DFT results

| Crystal | Space group | Functional | Unit cell volume (Z = 4) [Å³] |
|---|---|---|---|
| Ca2PtSn2 | C2/m, No. 12 | r2SCAN | 511.0 |